First-principles data

| Compound | Symmetry | Case | Method | Remark | Result |
|---|---|---|---|---|---|
| Zr3Zn4Al2 | C2/m | - | r2SCAN | metallic, and in good metals electrons carry most of the heat | ratio of bulk modulus to shear modulus 1.35; longitudinal elastic wave velocity (vl) 6.06 km/s; sound velocity vT (shear mode) 3.70 km/s; average speed of sound 4.09 km/s; ΘD 470 K; minimum lattice thermal conductivity 1.1 W m⁻¹ K⁻¹ |
| Ni9Si4B2 | I-42m | - | r2SCAN | - | ρλ product along the least favorable axis 37.3 ×10⁻¹⁶ Ω m² |
| V3Al | P4/mmm | -1.6% (100) biaxial strain | r2SCAN | - | volume 13.5 Å³/atom |
| PdHfF6 | P-31c | - | r2SCAN | - | magnetic moment 0.00 μB per atom |